First-principles data

| Compound | Space group | Theory | ΔE_hull [meV/atom] | Cohesion energy [eV atom⁻¹] | D_calc [g/cm3] |
|---|---|---|---|---|---|
| Rb2ScF5 | C2/m | r²SCAN | 0.0 | 4.94 | 3.73 |